Q: What does r2SCAN meta-GGA give for Mo2LiH3 (space group P-3m1)?
A: The conventional cell volume is 52.92 Å³, the number of atoms in the cell is 6 and the volume per atom is 8.820 Å³.

Q: What does r2SCAN+rVV10 give for PdCaO2 (space group P4/mmm)?
A: The volume of the unit cell (Z = 1) is 50.00 Å³.